Sr4SeS3 (C2/m)
functional: r²SCAN+rVV10
κL along a at room temperature (BTE, r2SCAN): 7.55 W/mK
lattice thermal conductivity along the b axis at room temperature (BTE, r2SCAN): 8.11 W/mK
lattice contribution to the c-axis thermal conductivity at room temperature from Boltzmann transport theory at the r2SCAN level: 6.76 W/mK
phonon MFP at 50% of cumulative κL at room temperature from the Boltzmann transport equation with r2SCAN: 45.0 nm
isotopically pure average lattice thermal conductivity at room temperature (r2SCAN, BTE): 7.56 W/mK
four-phonon contribution to the total scattering rate of heat-carrying phonons at room temperature (BTE, r2SCAN): 7.1 %

monoclinic Al₈Ca₃Pt₃ (C2/m, monoclinic)
functional: r²SCAN
D(EF): 0.28 per eV per atom

CCdTi₂ MAX phase
functional: PBEsol
formation energy: -0.6 eV atom⁻¹

inverse spinel zinc orthostannate (Imma, orthorhombic), (0 0 1)-oriented surface, top layer Zn, then 2 O, from the bulk band edges
functional: HSE06
surface EA: 3.9 eV
experiment: Zn2SnO4 (Fd-3m): surface electron affinity 4.1 eV

rhombohedral In₂Nb₂S₆Zr (R32, rhombohedral)
functional: r²SCAN+rVV10
Fermi-level spin polarization: -31 %

monoclinic Pt₃S₈Sn (C2/m, monoclinic), ε_biax = +1.2% in the (100) plane
functional: HSE06
computed energy band gap: 1.3 eV

monoclinic InN₆Y₅ (P2/m, monoclinic), ε_biax = +2.4% in the (010) plane
functional: HSE06
average volume per atom: 15 Å³/atom

monoclinic Ba₂O₆W (P2₁/c, monoclinic)
functional: r²SCAN+rVV10
density: 6.44 g cm⁻³
cohesion energy: 5.87 eV atom⁻¹

Pd5InP (P4/mmm)
functional: r²SCAN
pressure derivative of the highest mode frequency: 4.0 cm-1/GPa
−∂ln ν/∂ln V for the topmost phonon mode: 2.10
minimum phonon Gruneisen parameter with a low-frequency cutoff of 50 cm-1: 2.1
bulk modulus of elasticity: 171 GPa

tetragonal Co₂HfNi (P4/mmm, tetragonal)
functional: r²SCAN
DOS at EF with SOC: 0.54 per eV per atom
cohesive energy Ec including the spin-orbit interaction: 5.20 eV atom⁻¹

tetragonal AlNb₂ (P4₂/mnm, tetragonal), (3 0 1)-oriented surface
functional: r²SCAN
surface formation energy: 2.5 J/m²

tetragonal CuPSiZr (P4/nmm, tetragonal)
functional: r²SCAN
a-axis CTE at room temperature: 9.2 ppm/K
b-axis CTE at room temperature: 9.2 ppm/K
linear thermal expansion coefficient along the c axis at room temperature: 11.6 ppm/K

Hf (101̄0) deposited on Nb₃Al₂C (100)
functional: r²SCAN+rVV10
W_sep: 4.59 J/m²
shortest interatomic distance across the interface: 2.19 Å
contact potential difference: 0.0433 eV

orthorhombic cupric chloride (Pnnm, orthorhombic)
functional: r²SCAN+rVV10
formation energy: -0.8 eV atom⁻¹
experiment: CuCl2 (C2/m): formation enthalpy -223.4 kJ/mol (298 K)

tetragonal AuGaV₂ (P4/mmm, tetragonal)
functional: r²SCAN
real part ε1 of the complex permittivity for 633 nm light: 11
optical dielectric constant (imaginary part, 633 nm): 18

calcium-magnesium-silicon-oxygen glass (10 at.% Ca, 10 at.% Mg, 20 at.% Si and 60 at.% O), Cr dopant on a Mg site (CrMg)
functional: HSE06
remark: this method missed its lab check; a learned potential made the glass; HSE06 spreads holes too much in silica; only 3 of 6 sites gave a value
standard deviation of the vertical +3 → +2 trap level above the valence band edge, taken over sites: 0.53 eV

CuHgZn (Imma)
functional: r²SCAN+rVV10, from the Fermi surface
mean plasma energy ħω_p: 7.14 eV

trigonal BO₅PRa (P3₂21, trigonal)
functional: r²SCAN
first-neighbor distance r(B–O): 1.45 Å
first-neighbor distance r(P–O): 1.50 Å
first-neighbor distance r(Ra–O): 2.78 Å

tetragonal Ba₃Si₄ (P4₂/mnm, tetragonal)
functional: HSE06 + spin-orbit coupling
intrinsic Seebeck coefficient along the a axis at room temperature: -148 uV/K
intrinsic Seebeck coefficient along the a axis at 600 K: -163 uV/K
intrinsic Seebeck coefficient along the a axis at 900 K: -189 uV/K
Seebeck coefficient along c at zero doping and T = 600 K: -207 uV/K
Seebeck coefficient along c at zero doping and T = 900 K: -150 uV/K

Rb7NaSi8 (Pa-3), at 300 K
functional: r²SCAN
frequency below which phonons contribute 50% of κL in 100 nm grains: 22 cm-1
frequency below which phonons contribute 90% of κL in 100 nm grains: 71 cm-1

rhombohedral Sc₂SeSi (R3̄m, rhombohedral)
functional: r²SCAN
average volume per atom: 21 Å³/atom

orthorhombic La₂NiSb (Pnma, orthorhombic), +2% uniaxial deformation along [001]
functional: r²SCAN
average volume per atom: 28 Å³/atom

Cu (100) deposited on CaZrO₃ (010)
functional: r²SCAN+rVV10
remark: this method failed a lab check: work of separation
W_sep: 1.37 J/m²

Ba3CeSe7 (Imm2)
functional: r²SCAN+rVV10
closest Se–Se contact distance: 2.37 Å
first-neighbor distance r(Ce–Se): 2.90 Å
first-neighbor distance r(Ba–Se): 3.27 Å